DFT results

We ran r2SCAN+U on WSb3(PO4)6 (R3) and found that its rigidity modulus is 27.0 GPa, its E is 70.0 GPa, its Poisson coefficient is 0.30, its mass density is 3.86 g cm⁻³, its K is 55.2 GPa and its elastic anisotropy (universal index) is 1.5.

When tetragonal Co$_{4}$Pt$_{5}$ (I4/mmm) is calculated with r2SCAN, the rigidity modulus is 88.6 GPa, the E is 235 GPa, the Poisson coefficient is 0.32, the mass density is 16.4 g cm⁻³, the K is 223 GPa and the elastic anisotropy (universal index) is 0.96.

When monoclinic PdCu$_{6}$Zn$_{2}$ (C2/m) is calculated with r2SCAN, the rigidity modulus is 48.4 GPa, the E is 131 GPa, the Poisson coefficient is 0.36, the mass density is 9.30 g cm⁻³, the K is 154 GPa and the elastic anisotropy (universal index) is 2.1.

We ran r2SCAN on tetragonal Ti$_{6}$C$_{2}$N (P4$_{2}$/mnm) and found that its rigidity modulus is 123 GPa, its E is 307 GPa, its Poisson coefficient is 0.25, its mass density is 4.68 g cm⁻³, its K is 202 GPa and its elastic anisotropy (universal index) is 0.19.